Pt<sub>2</sub>Sm<sub>5</sub>O<sub>12</sub> (space group C2/m); r²SCAN; energy above the convex hull: 4 meV per atom; Fermi-level density of states: 0.29 per eV per atom; unrenormalized Sommerfeld coefficient γ<sub>0</sub>: 13.1 mJ/(mol K²); theoretical density: 8.26 g/cm³; total mag. moment w/o 4f contribution: 1 μB per formula unit; formation energy per atom including spin-orbit coupling: -2.736 eV per atom
Ba<sub>3</sub>SbO<sub>6</sub> (space group P2<sub>1</sub>/c); r²SCAN; energy above the convex hull: 72 meV per atom; atomization energy per atom: 4.97 eV per atom; Fermi-level density of states: 0.34 per eV per atom; unrenormalized Sommerfeld coefficient γ<sub>0</sub>: 8.0 mJ/(mol K²); theoretical density: 5.97 g/cm³; formation energy per atom including spin-orbit coupling: -2.396 eV per atom
AlZrIr<sub>2</sub> (space group P4/mmm); r²SCAN; energy above the convex hull: 39 meV per atom; atomization energy per atom: 6.86 eV per atom; Fermi-level density of states: 0.39 per eV per atom; unrenormalized Sommerfeld coefficient γ<sub>0</sub>: 3.72 mJ/(mol K²); theoretical density: 13.45 g/cm³; formation energy per atom including spin-orbit coupling: -0.957 eV per atom
GaGeSb (space group R-3m); r²SCAN+rVV10; energy above the convex hull: 94 meV per atom; atomization energy per atom: 3.34 eV per atom; Fermi-level density of states: 0.06 per eV per atom; unrenormalized Sommerfeld coefficient γ<sub>0</sub>: 0.42 mJ/(mol K²); theoretical density: 5.50 g/cm³; formation energy per atom including spin-orbit coupling: -0.044 eV per atom
Sn<sub>2</sub>Au<sub>3</sub>Mg<sub>8</sub> (space group Cmmm); r²SCAN; energy above the convex hull: 61 meV per atom; atomization energy per atom: 2.71 eV per atom; Fermi-level density of states: 0.23 per eV per atom; unrenormalized Sommerfeld coefficient γ<sub>0</sub>: 7.0 mJ/(mol K²); theoretical density: 5.87 g/cm³; formation energy per atom including spin-orbit coupling: -0.379 eV per atom
PdRhMg<sub>3</sub> (space group Cmcm); r²SCAN; energy above the convex hull: 7 meV per atom; atomization energy per atom: 3.48 eV per atom; Fermi-level density of states: 0.26 per eV per atom; unrenormalized Sommerfeld coefficient γ<sub>0</sub>: 3.00 mJ/(mol K²); theoretical density: 5.71 g/cm³
MnCrAs (space group P-62m); r²SCAN; energy above the convex hull: 34 meV per atom; atomization energy per atom: 3.49 eV per atom; Fermi-level density of states: 0.22 per eV per atom; unrenormalized Sommerfeld coefficient γ<sub>0</sub>: 1.56 mJ/(mol K²); theoretical density: 6.37 g/cm³
orthorhombic Mg2SnBi (space group No. 63); r²SCAN+rVV10; energy above the convex hull: 133 meV per atom; atomization energy per atom: 2.52 eV per atom; Fermi-level density of states: 0.31 per eV per atom; unrenormalized Sommerfeld coefficient γ<sub>0</sub>: 2.92 mJ/(mol K²); theoretical density: 5.79 g/cm³; formation energy per atom including spin-orbit coupling: -0.114 eV per atom
Pt<sub>12</sub>Pd<sub>3</sub>Mo (space group P4/mmm); r²SCAN; energy above the convex hull: 17 meV per atom; atomization energy per atom: 5.49 eV per atom; Fermi-level density of states: 1.37 per eV per atom; unrenormalized Sommerfeld coefficient γ<sub>0</sub>: 51.5 mJ/(mol K²); theoretical density: 18.86 g/cm³; formation energy per atom including spin-orbit coupling: -0.104 eV per atom
BaPtAu3 (space group P63/mmc); r²SCAN; energy above the convex hull: 60 meV per atom; atomization energy per atom: 4.13 eV per atom; Fermi-level density of states: 0.31 per eV per atom; unrenormalized Sommerfeld coefficient γ<sub>0</sub>: 3.65 mJ/(mol K²); theoretical density: 13.21 g/cm³; formation energy per atom including spin-orbit coupling: -0.515 eV per atom
InLa<sub>5</sub>Te<sub>4</sub> (space group I4/m); r²SCAN+rVV10; energy above the convex hull: 0.0 meV per atom; atomization energy per atom: 4.99 eV per atom; Fermi-level density of states: 0.45 per eV per atom; unrenormalized Sommerfeld coefficient γ<sub>0</sub>: 10.6 mJ/(mol K²); theoretical density: 6.41 g/cm³; formation energy per atom including spin-orbit coupling: -1.611 eV per atom
Ni<sub>2</sub>YAsN (space group Cmcm); r²SCAN; energy above the convex hull: 50 meV per atom; atomization energy per atom: 5.10 eV per atom; Fermi-level density of states: 0.59 per eV per atom; unrenormalized Sommerfeld coefficient γ<sub>0</sub>: 6.95 mJ/(mol K²); theoretical density: 7.29 g/cm³
Zn<sub>2</sub>CoMg (space group I4/mmm); r²SCAN; energy above the convex hull: 107 meV per atom; atomization energy per atom: 2.36 eV per atom; Fermi-level density of states: 0.25 per eV per atom; unrenormalized Sommerfeld coefficient γ<sub>0</sub>: 2.36 mJ/(mol K²); theoretical density: 6.46 g/cm³
AuTi<sub>3</sub>O (space group Pm-3m); r²SCAN; energy above the convex hull: 0.0 meV per atom; atomization energy per atom: 5.48 eV per atom; Fermi-level density of states: 0.65 per eV per atom; unrenormalized Sommerfeld coefficient γ<sub>0</sub>: 7.65 mJ/(mol K²); theoretical density: 8.50 g/cm³; formation energy per atom including spin-orbit coupling: -1.441 eV per atom
ZrTi5N6 (space group C2/m); r²SCAN; energy above the convex hull: 39 meV per atom; atomization energy per atom: 6.73 eV per atom; Fermi-level density of states: 0.42 per eV per atom; unrenormalized Sommerfeld coefficient γ<sub>0</sub>: 11.8 mJ/(mol K²); theoretical density: 5.77 g/cm³
Y2Ir3CuSi4 (space group P-4m2); r²SCAN; energy above the convex hull: 68 meV per atom; atomization energy per atom: 6.19 eV per atom; Fermi-level density of states: 0.44 per eV per atom; unrenormalized Sommerfeld coefficient γ<sub>0</sub>: 10.3 mJ/(mol K²); theoretical density: 9.36 g/cm³; formation energy per atom including spin-orbit coupling: -0.966 eV per atom
LaRh3PtB (space group P6/mmm); r²SCAN; energy above the convex hull: 0.0 meV per atom; atomization energy per atom: 6.07 eV per atom; Fermi-level density of states: 0.80 per eV per atom; unrenormalized Sommerfeld coefficient γ<sub>0</sub>: 11.28 mJ/(mol K²); theoretical density: 11.4 g/cm³; formation energy per atom including spin-orbit coupling: -0.708 eV per atom
SnGa<sub>6</sub>Mg<sub>2</sub> (space group Imm2); r²SCAN; energy above the convex hull: 82 meV per atom; atomization energy per atom: 2.66 eV per atom; Fermi-level density of states: 0.32 per eV per atom; unrenormalized Sommerfeld coefficient γ<sub>0</sub>: 6.84 mJ/(mol K²); theoretical density: 5.41 g/cm³; formation energy per atom including spin-orbit coupling: -0.024 eV per atom
CrCe<sub>2</sub>K<sub>2</sub>Se<sub>6</sub> (space group C2/m); r²SCAN+rVV10; energy above the convex hull: 88 meV per atom; atomization energy per atom: 4.36 eV per atom; Fermi-level density of states: 0.96 per eV per atom; unrenormalized Sommerfeld coefficient γ<sub>0</sub>: 24.9 mJ/(mol K²); theoretical density: 4.44 g/cm³
half-Heusler SnCuMg; r²SCAN; energy above the convex hull: 0.0 meV per atom; atomization energy per atom: 3.14 eV per atom; Fermi-level density of states: 0.33 per eV per atom; unrenormalized Sommerfeld coefficient γ<sub>0</sub>: 2.31 mJ/(mol K²); theoretical density: 5.82 g/cm³; formation energy per atom including spin-orbit coupling: -0.189 eV per atom
In<sub>2</sub>Nb<sub>5</sub>Ti<sub>4</sub> (space group C2/m); r²SCAN; energy above the convex hull: 71 meV per atom; atomization energy per atom: 5.14 eV per atom; Fermi-level density of states: 0.87 per eV per atom; unrenormalized Sommerfeld coefficient γ<sub>0</sub>: 22.7 mJ/(mol K²); theoretical density: 7.35 g/cm³
Bi<sub>2</sub>WY<sub>6</sub> (space group P-62m); r²SCAN+rVV10; energy above the convex hull: 73 meV per atom; atomization energy per atom: 4.85 eV per atom; Fermi-level density of states: 0.49 per eV per atom; unrenormalized Sommerfeld coefficient γ<sub>0</sub>: 10.44 mJ/(mol K²); theoretical density: 7.30 g/cm³; formation energy per atom including spin-orbit coupling: -0.433 eV per atom
Y3PdCu2 (space group Cmmm); r²SCAN; energy above the convex hull: 34 meV per atom; atomization energy per atom: 4.48 eV per atom; Fermi-level density of states: 0.64 per eV per atom; unrenormalized Sommerfeld coefficient γ<sub>0</sub>: 9.00 mJ/(mol K²); theoretical density: 6.59 g/cm³
Pt<sub>5</sub>Sr<sub>2</sub>Ge<sub>3</sub> (space group Ibam); r²SCAN; energy above the convex hull: 16 meV per atom; atomization energy per atom: 5.19 eV per atom; Fermi-level density of states: 0.39 per eV per atom; unrenormalized Sommerfeld coefficient γ<sub>0</sub>: 9.2 mJ/(mol K²); theoretical density: 11.42 g/cm³; formation energy per atom including spin-orbit coupling: -0.794 eV per atom
CaAcRhZn (space group Amm2); r²SCAN; energy above the convex hull: 0.0 meV per atom; atomization energy per atom: 3.63 eV per atom; Fermi-level density of states: 0.58 per eV per atom; unrenormalized Sommerfeld coefficient γ<sub>0</sub>: 5.44 mJ/(mol K²); theoretical density: 6.93 g/cm³; formation energy per atom including spin-orbit coupling: -0.508 eV per atom
ThMn12-type YFe12 (space group I4/mmm); r²SCAN; energy above the convex hull: 33 meV per atom; atomization energy per atom: 4.60 eV per atom; Fermi-level density of states: 0.63 per eV per atom; unrenormalized Sommerfeld coefficient γ<sub>0</sub>: 19.5 mJ/(mol K²); theoretical density: 7.35 g/cm³
GaAuAgSc (space group F-43m); r²SCAN; energy above the convex hull: 121 meV per atom; atomization energy per atom: 3.77 eV per atom; Fermi-level density of states: 0.34 per eV per atom; unrenormalized Sommerfeld coefficient γ<sub>0</sub>: 3.20 mJ/(mol K²); theoretical density: 9.93 g/cm³; formation energy per atom including spin-orbit coupling: -0.496 eV per atom
Sc5Mg2Pd2Ga (space group P4/mbm); r²SCAN; energy above the convex hull: 43 meV per atom; atomization energy per atom: 3.97 eV per atom; Fermi-level density of states: 0.79 per eV per atom; unrenormalized Sommerfeld coefficient γ<sub>0</sub>: 18.7 mJ/(mol K²); theoretical density: 4.33 g/cm³
Rh<sub>3</sub>TbB (space group Pm-3m); r²SCAN; energy above the convex hull: 0.0 meV per atom; Fermi-level density of states: 0.61 per eV per atom; unrenormalized Sommerfeld coefficient γ<sub>0</sub>: 7.15 mJ/(mol K²); theoretical density: 10.91 g/cm³; total mag. moment w/o 4f contribution: 0.53 μB per formula unit
NiScGe<sub>3</sub> (space group Cmmm); r²SCAN; energy above the convex hull: 39 meV per atom; atomization energy per atom: 4.53 eV per atom; Fermi-level density of states: 0.27 per eV per atom; unrenormalized Sommerfeld coefficient γ<sub>0</sub>: 3.15 mJ/(mol K²); theoretical density: 6.36 g/cm³
Zn<sub>4</sub>AuZr<sub>5</sub> (space group P4/mmm); r²SCAN; energy above the convex hull: 28 meV per atom; atomization energy per atom: 4.13 eV per atom; Fermi-level density of states: 0.40 per eV per atom; unrenormalized Sommerfeld coefficient γ<sub>0</sub>: 9.4 mJ/(mol K²); theoretical density: 8.14 g/cm³; formation energy per atom including spin-orbit coupling: -0.356 eV per atom
YCrMnSi2 (space group I-4m2); r²SCAN; energy above the convex hull: 0.0 meV per atom; atomization energy per atom: 4.65 eV per atom; Fermi-level density of states: 0.34 per eV per atom; unrenormalized Sommerfeld coefficient γ<sub>0</sub>: 3.95 mJ/(mol K²); theoretical density: 4.96 g/cm³